Computed values

DFT-PBEsol run on antiperovskite MgCo3C finished: ΔHf = -0.11 eV per atom
DFT-r2SCAN run on Ba3SbBO3 (space group No. 194) finished: net magnetization = 0.00 μ_B/atom
DFT-HSE06 run on YSc5N6 (space group C2/m) finished: calculated minimum vertical gap between the valence and conduction bands = 1.85 eV, calculated energy gap including spin-orbit interaction = 0.94 eV
r²SCAN+D3(BJ) run on C13H17F2N5O2Pt (space group P-1) finished: direction-averaged hole mass mh (harmonic mean) = 0.924 m0, polycrystalline shear modulus in the Voigt-Reuss-Hill approximation = 5.21 GPa, E_VRH = 13.76 GPa, νH = 0.321
r²SCAN with HSE06 band edges run on indium orthoniobate (InNbO4) (space group No. 12), vacancy on the Nb sublattice finished: PL FWHM (300 K, hole capture, initial charge -2) = 0.72 eV
r²SCAN+U run on Sr2MnGaO5 (strontium manganese gallium oxide) (space group No. 69) finished: modulus of elasticity in shear = 60.3 GPa, elastic modulus = 155 GPa, Poisson ratio = 0.29, theoretical density = 5.23 g/cm³, bulk modulus B = 121 GPa, A^U = 0.18
an optimally tuned hybrid (PBE-based, with a spin-orbit correction) run on La2ZnO4 (lanthanum zinc oxide) (space group No. 62) finished: calculated Eg,dir − Eg,fund (OT hybrid functional) = 0.04 eV
r²SCAN + spin-orbit coupling run on Ta3Sb(PO4)6 (space group No. 146), electron transport (remark: The electrons are so heavy that they may hop rather than move in bands, which the calculation assumes) finished: thermoelectric power at room temperature and a carrier density of 1e+18 cm⁻³ = -717 μV K⁻¹, thermoelectric power at room temperature and a carrier density of 1e+19 cm⁻³ = -518 μV K⁻¹, thermoelectric power at room temperature and a carrier density of 1e+20 cm⁻³ = -320 μV K⁻¹, thermoelectric power at room temperature and a carrier density of 1e+21 cm⁻³ = -122 μV K⁻¹